Calculated properties

[r²SCAN] PtRuAl₂ in Fm3̄m, #225: cell volume V = 216.8 Å³, number of atoms in the cell = 16
[rVV10] HfNb2S6 in P-31m: unit-cell volume = 186.3 Å³, number of atoms in the cell = 9